DFT results

Calculations on Heusler MgNi2Sn with PET-OMAD-S (machine-learned potential) yield a unit-cell volume (Z = 4) of 226.2 Å³.

Calculations on W9Cu (space group Cmmm) with GAM yield a cell volume of 312.4 Å³ and a number of formula units Z of 2.